Calculated properties

rhombohedral InNa2SbI6 (R3) by HSE06 → unit cell volume (hexagonal axes) 1260 Å³, number of atoms in the cell 30
trigonal sodium copper cadmium sulfide (NaCuCdS2) (P3m1) by r2SCAN → unit cell volume (5 atoms) 100.0 Å³
orthorhombic La-Ni-Ga compound LaNiGa2 (Cmmm) by LDA → unit cell volume (16 atoms) 299.7 Å³
monoclinic Rh3PdCa2Ge2P2 (C2) by BEEF-vdW → unit cell volume (20 atoms) 350.6 Å³